Simulation summary

| formula | space group | case | functional | remark | result |
|---|---|---|---|---|---|
| cubic Fr2AgGaF6 | No. 225 | - | DFT-r2SCAN | - | electric field gradient Vzz at Fr 0.00 ×10²¹ V/m²; electric field gradient Vzz at Ag 0.00 ×10²¹ V/m²; electric field gradient Vzz at Ga 0.00 ×10²¹ V/m²; electric field gradient Vzz at F 10.9 ×10²¹ V/m²; EFG asymmetry (F) 0.00 |
| tetragonal Cu2MgO4 | No. 141 | - | r²SCAN shifted to the HSE06 gap | - | calculated excess of the optical onset over the energy gap 0.30 eV; direct absorption edge (α = 10 μm⁻¹) 3.13 eV; α_direct at λ = 589 nm 0.00 per μm; η_max of an ideal 0.5 μm thick solar cell (direct transitions only) 6.8 % |
| NH4BAsO4F | Cc | - | r²SCAN+rVV10 shifted to the HSE06 gap | - | refractive index n along [010] at λ = 589 nm 1.59; 589 nm refractive index along an indicatrix axis inclined at 12° to a 1.59; n (λ = 589 nm, E at 12° to c) 1.62 |
| tetragonal Co2Ga | No. 139 | - | DFT-r2SCAN | - | rigidity modulus 64.0 GPa; elastic modulus 170 GPa; lateral contraction ratio ν 0.32; volumetric mass density 8.85 g cm⁻³; bulk modulus 158 GPa; universal elastic anisotropy index 3.2 |
| HfS2 (0001) covered by Sr3GaN3 (0001) | - | - | r²SCAN+rVV10 with HSE06 band edges | - | valence band offset ΔEv (positive if lower in the substrate) 1.25 eV; conduction band offset ΔEc (positive if lower in the substrate) 0.82 eV |
| orthorhombic Ti4VRu3 | No. 47 | - | r²SCAN + SOC | - | magnetocrystalline anisotropy coefficient 0.064 MJ/m³; MAE 0.047 meV per magnetic atom |
| rhombohedral Ca3Ir2Zn | No. 167 | - | DFT-r2SCAN | - | interband imaginary permittivity ε″ at 3 eV 7.7; interband imaginary permittivity ε″ at 5 eV 5.9 |
| orthorhombic SrYAgTe2Se | No. 63 | conduction electrons | r²SCAN + SOC | The undoped crystal's own electrons and holes change the coefficient by 10 μV/K or more up to 10¹⁸ per cm³ at 900 K, and the second set's often at heavier doping and lower temperature too. Those values hang on the gap, and on giving electrons and holes the same relaxation time. r2SCAN usually makes a gap too narrow. HSE06 gives these bands a gap of 1.37 eV | (S²σ/τ)_max at T = 300 K 3.7 ×10¹⁰ W/(m K² s); (S²σ/τ)_max at T = 600 K 12 ×10¹⁰ W/(m K² s); (S²σ/τ)_max at T = 900 K 22 ×10¹⁰ W/(m K² s) |